Calculated properties

Formula; Space group; Functional; Result
corundum-type indium sesquioxide; R-3c, No. 167; r²SCAN; "one-dimensional root-mean-square displacement of oxygen at 0 K 5.4 pm; one-dimensional root-mean-square displacement of oxygen at room temperature 7.5 pm; one-dimensional root-mean-square displacement of indium at 0 K 3.2 pm; one-dimensional root-mean-square displacement of indium at room temperature 6.4 pm"
β-magnesium silicide; -; r²SCAN; "one-dimensional root-mean-square displacement of magnesium at 0 K 6.0 pm; one-dimensional root-mean-square displacement of magnesium at room temperature 9.9 pm; one-dimensional root-mean-square displacement of silicon at 0 K 5.2 pm; one-dimensional root-mean-square displacement of silicon at room temperature 8.3 pm"
LiAlMo2O8 (lithium aluminum molybdate); P-1, No. 2; r²SCAN; "one-dimensional root-mean-square displacement of molybdenum at 0 K 3.5 pm; one-dimensional root-mean-square displacement of molybdenum at room temperature 8.4 pm"
Ba2PdHfO6; Fm-3m, No. 225; r²SCAN; "one-dimensional root-mean-square displacement of hafnium at 0 K 2.6 pm; one-dimensional root-mean-square displacement of hafnium at room temperature 5.2 pm"
PrCdSbO; P4/nmm, No. 129; r²SCAN; "one-dimensional root-mean-square displacement of praseodymium at 0 K 3.5 pm; one-dimensional root-mean-square displacement of praseodymium at room temperature 8.7 pm"
CaIn2O4; Fd-3m; r²SCAN; "one-dimensional root-mean-square displacement of oxygen at 0 K 5.5 pm; one-dimensional root-mean-square displacement of oxygen at room temperature 8.1 pm; one-dimensional root-mean-square displacement of calcium at 0 K 4.6 pm; one-dimensional root-mean-square displacement of calcium at room temperature 8.1 pm; one-dimensional root-mean-square displacement of indium at 0 K 3.3 pm; one-dimensional root-mean-square displacement of indium at room temperature 7.1 pm"
CdSO4 (cadmium(II) sulfate); Cmcm, No. 63; r²SCAN; "one-dimensional root-mean-square displacement of oxygen at 0 K 6.4 pm; one-dimensional root-mean-square displacement of oxygen at room temperature 12.1 pm; one-dimensional root-mean-square displacement of sulfur at 0 K 4.3 pm; one-dimensional root-mean-square displacement of sulfur at room temperature 8.7 pm; one-dimensional root-mean-square displacement of cadmium at 0 K 4.2 pm; one-dimensional root-mean-square displacement of cadmium at room temperature 10.7 pm"